r2SCAN predicts that Fe3CoAl4 (P4/mmm) has a magnetic moment of 0.0 μB per atom.
r²SCAN+U gives Nb₂VO₅ (P2₁/c) a magnetic moment of 0.0 μB per atom.
r²SCAN+rVV10 predicts that Li₂PdSb (Fm3̄m) has a magnetic moment of 0.0 μB per atom.
WC predicts that Pd3Fe2Co (Cm) has a magnetic moment of 1.4 μB per atom.
r²SCAN+U predicts that NiPd₂F₆ (P2₁/c) has a magnetic moment of 0.0 μB per atom.
r²SCAN+U gives Mg₂Mn₃O₈ (R3̄m) a magnetic moment of 0.7 μB per atom.
r2SCAN predicts that perovskite HoScO₃ (remark: 4f moments left out) has a magnetic moment of 0.0 μB per atom.
r2SCAN predicts that Eu₄Cd₂TlPb (P4/mmm) has a magnetic moment of 0.0 μB per atom.
r²SCAN+U gives Cu₃CdO₄ (Pm3̄n) a magnetic moment of 0.0 μB per atom.
r²SCAN+D4 predicts that 1T-PtS₂ has a magnetic moment of 0.0 μB per atom.
revTPSS gives Nb₂WMn (Fm3̄m) (remark: the magnetic order is undecided) a magnetic moment of 0.0 μB per atom.
r²SCAN+rVV10 gives Ti₂S₃ (C2/m) (remark: the magnetic order is undecided) a magnetic moment of 0.0 μB per atom.
r2SCAN gives NiPdO₃ (Cmmm) a magnetic moment of 0.0 μB per atom.
AM05 predicts that MnCo₄Al₅ (P4/mmm) has a magnetic moment of 0.2 μB per atom.
r²SCAN+D4 gives Sc₂TiC₂Bi₂ (R3̄m) a magnetic moment of 0.0 μB per atom.
B3LYP gives LuNi2B2C (I4/mmm) a magnetic moment of 0.0 μB per atom.